Computed values

crystal; space group; system; method; result
SiGe; P-6m2; (10-10) biaxial strain, ε = +1.5%; Tersoff (force field); lowest optical-branch frequency at the BZ center (negative for an imaginary mode) 84.79 1/cm
MnVO4; Imma; -; r2SCAN+U; theoretical smallest direct gap 1.76 eV
Ti2MnPt9; P4/mmm; -; r2SCAN; highest spin moment in any atom-centred sphere 4.22 μB
rutile RuO2; -; -; r2SCAN; mean density of states in a window of roughly ±0.2 eV centred on EF 0.506 states/eV per atom
Rh5RuAl6; Cmmm; -; r2SCAN; "mean density of states in a window of roughly ±0.4 eV centred on EF 0.164 states/eV per atom; polycrystalline shear modulus in the Voigt-Reuss-Hill approximation 128.3 GPa; VRH Young's modulus 321.6 GPa; νH 0.253; polycrystalline longitudinal sound velocity 6.895 km s⁻¹; S-wave velocity of the polycrystalline material 3.964 km s⁻¹"
LaAgSn; Pnma; -; HSE06; theoretical band-gap energy (incl. SOC) 0.00 eV
C7H6CuN5; P21; -; r2SCAN+rVV10 shifted to the HSE06 gap; "direct optical absorption onset E_onset at 1 μm⁻¹ 3.21 eV; theoretical optical absorption onset relative to Eg 0.02 eV; direct optical absorption onset E_onset at 10 μm⁻¹ 3.55 eV; absorption coefficient at 589 nm from direct transitions 0.00 per μm; ideal solar cell efficiency η (thickness L = 0.5 μm, direct absorption) 2.7 %"
Sr2TaIr4Ge3; P-4m2; -; r2SCAN; "Ge 4p orbital occupancy per atom 3.0; germanium 4p band centre (filled states only, Fermi level at zero) -3.99 eV"
DyBiBr6; C2; -; r2SCAN+rVV10; "Bi-site Vzz -0.31 ×10²¹ V/m²; (Vxx − Vyy)/Vzz at the Bi site 0.71; magnitude of the Bi quadrupole coupling constant 3.13 MHz; frequency of the uppermost Bi NQR line 0.499 MHz"
Au8GaSb2; C2/m; -; r2SCAN; DOS(EF) 0.36 per eV per atom
TiHf2C2N; P3m1; P substituting for C (next to 3 Hf and 3 Ti), 1 in 8; r2SCAN; mean density of states in a window of roughly ±0.4 eV centred on EF 0.270 states/eV per atom
marcasite FeS2; Pnnm; Cl on S's site, in the growth that favours it most; r2SCAN with HSE06 band edges; "formation energy (charge +1, Fermi level at VBM) 0.87 eV; formation energy (charge 0, Fermi level at VBM) 2.01 eV; formation energy (charge -1, Fermi level at VBM) 3.74 eV; formation energy (charge -2, Fermi level at VBM) 6.17 eV; formation energy (charge -3, Fermi level at VBM) 8.73 eV"